- Ho7Co6Sn23 (P-3m1): r2SCAN ε_2^inter(3 eV) 22, ε_2^inter(5 eV) 8.7
- La2ScAu3Ga4 (P-4m2): r2SCAN ε_2^inter(3 eV) 11, ε_2^inter(5 eV) 7.8
- NiRh5Zn4 (P4/mmm): r2SCAN ε_2^inter(3 eV) 12, ε_2^inter(5 eV) 4.6
- PtCu6Au (P4/mmm): r2SCAN ε_2^inter(3 eV) 9.2, ε_2^inter(5 eV) 4.9